r2SCAN run on L10 CuAu (P4/mmm, no. 123), P = 9 GPa finished: calculated band gap Eg = 0.00 eV
r2SCAN+D4 run on Si2H5Cl (Cmc21, no. 36) finished: E_f = -0.20 eV per atom